compound & space group & system & experiment & method & remark & result \\
\hline
Ti₃RhAl₂N & Fd3̄m & - & - & r2SCAN & - & volume 13.5 Å³/atom \\
Zn6Ga12Sn & R-3m & - & - & r2SCAN & - & field gradient Vzz (Zn) -1.11 ×10²¹ V/m²; field gradient's asymmetry (Zn) 0.45; quadrupole coupling size (Zn) 3.28 MHz; highest NQR line (Zn) 0.949 MHz \\
MgSc₂Br₆ & C2/m & - & - & r2SCAN+rVV10 shifted to the HSE06 gap & - & computed onset above band gap 0.12 eV; onset of direct absorption at 10 per μm 0.99 eV; direct absorption at 589 nm 5.7 per μm; efficiency of an ideal solar cell 0.5 μm thick by direct absorption 25.1 % \\
Gd(NO3)(OH)2 & P21 & - & - & HSE06+D3 & - & computed least direct gap 5.74 eV \\
double perovskite Ba₂TmNbO₆ & - & W incorporated on the Nb sublattice & - & r2SCAN with HSE06 band edges & further charges may be stable & unpaired electrons (charge +1) 0.00; unpaired electrons (charge 0) 1 \\
Li₅FeF₈ & Cmmm & - & - & r2SCAN+U & - & volume 9.9 Å³/atom \\
sodium bromate & P2₁3 & - & a = 6.69 Å (NaClO3 type) & HSEsol & - & lattice constant a 6.631 Å \\
cotunnite (lead chloride) & Pnma & (1 1 0) surface plane, film 3.6 angstroms in thickness & - & HSEsol & - & surface ionization energy 7.24 eV \\
RuRh3Al4 & Pmmm & - & - & r2SCAN & - & field gradient Vzz (Ru) -6.20 ×10²¹ V/m²; field gradient's asymmetry (Ru) 0.08; quadrupole coupling size (Ru) 68.9 MHz; highest NQR line (Ru) 20.6 MHz \\
Ho(CH₃ON)₂(HCO₂)₃ & C2 & - & - & r2SCAN & - & mean Bader charge (N) -1.33 e; mean Bader charge (H) 0.26 e; mean Bader charge (Ho) 2.34 e; mean Bader charge (C) 1.66 e; mean Bader charge (O) -1.29 e \\
antiperovskite Cu₄N & Pm3̄m & - & - & revTPSS & - & density of states within about 0.2 eV of the Fermi level 0.336 states/eV per atom \\
C₁₂H₂₀MnN₆O₈S₂ & C2/m & - & - & r2SCAN+rVV10 & - & energy above hull 324 meV/atom; cohesive energy 4.42 eV/atom; density 1.62 g/cm³ \\
TaPd4Cu3 & I4/mmm & - & - & r2SCAN & - & absorption of a small sphere in water (400 to 700 nm) 9.5 μm²/μm³; absorption of a small sphere in water (700 to 1350 nm) 3.0 μm²/μm³ \\
CaY₂HfP₄ & P2/m & - & - & r2SCAN & - & volume 21.8 Å³/atom \\
platinum disulfide & R3̄m & hole carriers & - & r2SCAN + spin-orbit coupling & The undoped crystal's own electrons and holes change the coefficient by 10 μV/K or more up to 10¹⁸ per cm³ at 900 K, and the second set's often at heavier doping and lower temperature too. Those values hang on the gap, and on giving electrons and holes the same relaxation time. r2SCAN usually makes a gap too narrow. HSE06 gives these bands a gap of 2.11 eV & Seebeck coefficient at 300 K (doping 1e+18 per cm³) 774 μV/K; Seebeck coefficient at 300 K (doping 1e+19 per cm³) 576 μV/K; Seebeck coefficient at 300 K (doping 1e+20 per cm³) 378 μV/K; Seebeck coefficient at 300 K (doping 1e+21 per cm³) 181 μV/K \\
BiPtSbO6 & P-31c & - & - & r2SCAN shifted to the HSE06 gap & - & refractive index at 589 nm (across c) 2.47; refractive index at 589 nm (along c) 2.39 \\
Mo₂PdPt₃ & Pmm2 & - & - & r2SCAN & - & interband ε2 (0.5 eV) 44; interband ε2 (0.75 eV) 45; interband ε2 (1 eV) 53; interband ε2 (1.25 eV) 42; interband ε2 (1.5 eV) 35; interband ε2 (2 eV) 36 \\
LaRuZn₂ & C2/c & - & - & r2SCAN & - & resistivity times mean free path along worst axis 30.3 ×10⁻¹⁶ Ω m² \\
La2MgPdO6 & P21/c & - & - & r2SCAN & - & gap slope with pressure 21.9 meV/GPa; computed gap slope with log volume -3.30 eV; computed least direct gap slope with log volume -3.56 eV; hydrostatic bulk modulus 151 GPa \\
Na6MnCl8 & Fm-3m & - & - & r2SCAN+U shifted to the HSE06 gap & - & onset of direct absorption at 10 per μm 6.67 eV; direct absorption at 589 nm 0.00 per μm; efficiency of an ideal solar cell 0.5 μm thick by direct absorption 0.0 % \\
Chevrel-phase TbMo₆S₈ & - & - & - & r2SCAN & - & interband ε2 (0.5 eV) 7.5; interband ε2 (0.75 eV) 3.1; interband ε2 (1 eV) 2.2; interband ε2 (1.25 eV) 1.7; interband ε2 (1.5 eV) 4.9; interband ε2 (2 eV) 14 \\
Nd₂Co₁₂P₇ & P6̄ & - & - & r2SCAN & 4f moments left out & log moment slope with log volume 1.02; hydrostatic bulk modulus 190 GPa \\
SrRuRhP₂ & I4̄m2 & Hf incorporated on the Sr sublattice, 1-in-5 replacement & - & HSE06 & doubtful: the cell's symmetry or starting geometry may have kept it from a lower structure & density of states within about 0.4 eV of the Fermi level 0.314 states/eV per atom \\
LuNiB4 & Pbam & - & - & r2SCAN & - & mean interband ε2 from 800 to 2500 nm 28 \\